Crystal, Symmetry, Theory, Calculated onset above band gap [eV], Onset of direct absorption at 10 per μm [eV], Direct absorption at 589 nm [per μm], Efficiency of an ideal solar cell 0.5 μm thick by direct absorption [%]
In₅TlS₆, #11, r²SCAN+rVV10 shifted to the HSE06 gap, 0.41, 2.86, 1.9, 20.2
CaIr2O6, P-31m, r²SCAN shifted to the HSE06 gap, 0.03, 1.50, 53, 31.4